According to r²SCAN, the yttrium palladium sulfide YPd₃S₄ (space group Pm3̄n, cubic) (spin polarization neglected) has a modulus of rigidity of 28 GPa and a modulus of elasticity of 79 GPa.
According to r²SCAN, intermetallic Mg₃Ru (space group Pm3̄m, cubic) has a modulus of rigidity of 44 GPa and a modulus of elasticity of 110 GPa.
At the r²SCAN level, Ni4BeB (space group P4/nbm) shows a modulus of rigidity of 102 GPa and a modulus of elasticity of 268 GPa.
At the r²SCAN level, the lithium europium antimonide LiEuSb (space group Pnma, orthorhombic) shows a modulus of rigidity of 31 GPa and a modulus of elasticity of 72 GPa.
At the GGA-PBE level, trirutile lithium hexafluorotitanate shows a modulus of rigidity of 27 GPa and a modulus of elasticity of 69 GPa.
At the r²SCAN level, Ruddlesden-Popper SrLa₂Al₂O₇ (space group I4/mmm, tetragonal) shows a modulus of rigidity of 97.4 GPa and a modulus of elasticity of 247 GPa. As measured, it has a shear modulus of 100 GPa.
According to r²SCAN, Ca(O₂)₂ (calcium superoxide) (space group C2/m, monoclinic) has a modulus of rigidity of 28 GPa and a modulus of elasticity of 74 GPa.
At the r²SCAN level, pyrite-type PbO2 (space group Pa-3) shows a modulus of rigidity of 65 GPa and a modulus of elasticity of 172 GPa.
According to GGA-PBE, TiV2S3 (space group P63/mmc) has a modulus of rigidity of 109 GPa and a modulus of elasticity of 254 GPa.
According to r²SCAN, Al₃BO₆ (space group P1̄, triclinic) has a modulus of rigidity of 133.8 GPa and a modulus of elasticity of 333 GPa.
At the GGA-PBE level, intermetallic Mo₄Ni₃Ga₂ (space group I4/mmm, tetragonal) shows a modulus of rigidity of 63 GPa and a modulus of elasticity of 169 GPa.
At the r²SCAN level, the lithium barium copper fluoride LiBa₂CuF₆ (space group Fm3̄m, cubic) shows a modulus of rigidity of 22 GPa and a modulus of elasticity of 59 GPa.
At the GGA-PBE level, the lanthanum niobium nitride La₃Nb₂N₆ (space group I4/mmm, tetragonal) shows a modulus of rigidity of 78 GPa and a modulus of elasticity of 200 GPa.
At the GGA-PBE level, the magnesium palladium oxide Mg₅PdO₄ (space group R3̄m, rhombohedral) shows a modulus of rigidity of 78 GPa and a modulus of elasticity of 195 GPa.
According to r²SCAN, V₂B₂C (space group R3̄m, rhombohedral) has a modulus of rigidity of 203 GPa and a modulus of elasticity of 495 GPa.
According to r²SCAN, Yb3Mg3GaAl2 (space group P-62m) has a modulus of rigidity of 20 GPa and a modulus of elasticity of 53 GPa.